Computed values

SmTiO3Cl (C2/m); DFT-PBE; cell volume V (Z = 4): 381.8 Å³
Hf4Ni4Al2SbAs (I-4); DFT-HSE06; volume of the unit cell (24 atoms): 414.2 Å³; volume per atom: 17.26 Å³
Li2PbGeCl6 (R3); PET-OMAD-S (machine-learned potential); unit cell volume (hexagonal axes): 705.4 Å³; number of formula units Z: 3
ZrN (P63/mmc); DFT-PBEsol; unit-cell volume: 94.32 Å³; number of atoms in the cell: 8
ZrMoMn (Imma); DFT-r2SCAN; unit cell volume (12 atoms): 203.3 Å³; volume per atom: 16.94 Å³
Ag7In (Fmmm); r²SCAN+SOC; conventional cell volume (32 atoms): 568.7 Å³
NaInCl4 (R-3m); rev-vdW-DF2; volume of the unit cell (hexagonal axes): 439.3 Å³; number of formula units Z: 3; volume per atom: 24.40 Å³
Sc6CN2S3 (C2/m); DFT-r2SCAN; cell volume V (24 atoms): 350.2 Å³